r2SCAN predicts that triclinic AlGa3O6 (P-1, No. 2) has an electron Frohlich coupling of 1.37, an electron polaron binding of 109 meV, an electron polaron mass of 0.39 m_e and a mean longitudinal polar phonon of 78 meV.
r2SCAN predicts that triclinic BiCaO5P (P-1, No. 2) has an electron Frohlich coupling of 3.93, an electron polaron binding of 237 meV, an electron polaron mass of 3.9 m_e, a hole Frohlich coupling of 4.40, a hole polaron binding of 267 meV and a hole polaron mass of 6.4 m_e.